DFT results

[r2SCAN+U] CrPaO₄ [#60]: formation energy = -3.30 eV/atom
[r²SCAN] WGa₉ [#8]: formation energy = 0.03 eV/atom
[r²SCAN] Ca3Al2Ge4 [C2/m]: formation energy = -0.54 eV/atom
[rVV10] 1T-niobium disulphide: volume per atom = 19.9 A^3/atom